First-principles data

## orthorhombic MnHf$_8$Te$_6$ (space group Pmmn)
DFT (r2SCAN) results
formation enthalpy: -0.7 eV/atom

## hexagonal BaIr$_3$Sn$_2$ (space group P6/mmm)
DFT (r2SCAN) results
plasma frequency: 4.50 eV
RMS Fermi velocity: 7.33 ×10⁵ m/s
interconnect figure of merit ρλ: 19.7 ×10⁻¹⁶ Ω m²
plasma frequency along the direction where it is lowest: 2.62 eV
ω$_p$,max: 6.86 eV
figure of merit ρλ along the optimal transport axis: 9.77 ×10⁻¹⁶ Ω m²

## tetragonal SrAgF$_4$ (space group I4/mcm), evaluated at temperature T = 300 K
DFT (r2SCAN) results
lattice component of thermal conductivity (κ$_l$): 3.3 W/(m K)
monoisotopic lattice thermal conductivity: 3.3 W/(m K)
κ$_{lat}$ (grain size 100 nm): 2.2 W/(m K)
thermal diffusivity due to phonons: 1.4 mm²/s
volumetric heat capacity at constant volume: 2.41 MJ/(m³ K)
heat-capacity-weighted mean anharmonic linewidth relative to frequency (%): 3.4

## orthorhombic sulfate of potash (space group Pnma)
hybrid DFT (HSE06) results
rigidity modulus μ of the isotropic aggregate: 14.0 GPa
Young's modulus (isotropic average): 36.1 GPa
Poisson's ratio of a randomly oriented polycrystal: 0.291
C$_{11}$: 51.9 GPa
C$_{12}$: 19.2 GPa
C$_{13}$: 17.9 GPa
observed: shear modulus = 17.4 GPa, Young's modulus = 44.1 GPa, Poisson's ratio = 0.27

## triclinic V$_6$O$_{11}$F (space group P1)
r2SCAN+U results
convex hull distance ΔE$_{hull}$: 7 meV/atom
theoretical density: 4.59 g/cm³

## orthorhombic KScCl$_4$ (space group Pbcn)
r2SCAN+rVV10 results
energy offset between the first and second valence bands: 0.00 eV

## K5BrI4 (space group I4/mmm)
DFT (r2SCAN) results
directionally averaged hole effective mass (harmonic mean): 1.330 mₑ

## trigonal Al$_3$BN$_3$P (space group P3m1)
PET-OMAD-S (machine-learned potential) results
formation enthalpy: -1.1 eV/atom

## triclinic Mo$_3$VS$_3$Te$_5$ (space group P1)
DFT (r2SCAN) results
average DOS within approximately ±0.4 eV of the Fermi level: 0.310 states/eV per atom

## Sr$_3$Nb/a-Al$_2$O$_3$
DFT (r2SCAN) results
remark: a learned potential made the glass
Φ$_m$,vac (separated metal slab): 2.577 eV

## cubic scandium chromite (space group P2$_1$3)
r2SCAN+U results
compression modulus: 203 GPa

## triclinic CuCm$_2$(SO$_4$)$_2$(TeO$_3$)$_2$ (space group P$\bar{1}$)
r2SCAN+U results
volume: 14 Å³ per atom

## FeRuPtAl (space group F-43m)
DFT (r2SCAN) results
Al 3p orbital occupancy per atom: 2.4
occupied Al 3p band centre relative to E$_F$: -4.68 eV

## cubic Mg$_4$P$_6$N$_{12}$Se (space group I$\bar{4}$3m), n-type carriers
HSE06 + spin-orbit coupling results
Seebeck coefficient (1e+18 cm⁻³ doping, 300 K): -399 μV K⁻¹
Seebeck coefficient (1e+19 cm⁻³ doping, 300 K): -208 μV K⁻¹
Seebeck coefficient (1e+20 cm⁻³ doping, 300 K): -67 μV K⁻¹

## trigonal KPbCrCl$_6$ (space group P312)
r2SCAN+U+rVV10 results
shortest Cr–Cl bond length: 2.37 Å
shortest Pb–Cl bond length: 2.87 Å
shortest K–Cl bond length: 3.09 Å

## monoclinic AgCl$_4$F (space group C2/c)
hybrid DFT (HSE06) results
theoretical E$_g$ (direct): 2.83 eV
theoretical band gap with SOC: 2.81 eV

## orthorhombic U$_3$Fe$_2$Ge$_7$ (space group Cmmm)
DFT (r2SCAN) results
Im ε$_{inter}$ at ħω = 0.5 eV: 51
Im ε$_{inter}$ at ħω = 0.75 eV: 40
Im ε$_{inter}$ at ħω = 1 eV: 31
Im ε$_{inter}$ at ħω = 1.25 eV: 28
Im ε$_{inter}$ at ħω = 1.5 eV: 26
Im ε$_{inter}$ at ħω = 2 eV: 21

## triclinic FeCN$_3$H$_6$S$_2$ (space group P$\bar{1}$)
r2SCAN+rVV10 results
shear modulus G: 7 GPa
tensile modulus: 20 GPa

## orthorhombic KBi$_2$CuS$_4$ (space group Cmc2$_1$), Sn$_{\mathrm{Bi}}$ center, 4a position (0, 0.35, 0.21), optimal growth conditions for forming this defect
r2SCAN with HSE06 band edges results
remark: further charges may be stable
ΔH$_f$ (E$_F$ = E$_{VBM}$ + E$_g$/2): 0.89 eV

## hexagonal potassium silicofluoride (space group P6$_3$mc)
DFT (r2SCAN) results
static dielectric constant: 6

## rhombohedral CsAg$_2$YCl$_6$ (space group R$\bar{3}$)
hybrid DFT (HSE06) results
CBM effective mass: 0.49 mₑ

## orthorhombic ordered KAuSe$_{1.5}$S$_{0.5}$ (space group Amm2)
HLE17 results
theoretical E$_g$ (direct): 1.336 eV

## orthorhombic strontium zincate (space group Pnma)
G₀W₀@r2SCAN (with r2SCAN's spin-orbit coupling added) results
theoretical G0W0+SOC direct–fundamental gap difference: 0.00 eV

## monoclinic Na$_2$ZrSe$_3$ (space group C2/m)
DFT (r2SCAN) results
RMS atomic displacement (Se, a axis, 298 K): 0.100 Å
root-mean-square displacement of selenium atoms along b at 298 K: 0.100 Å
rms thermal displacement of Se atoms parallel to c at 298 K: 0.100 Å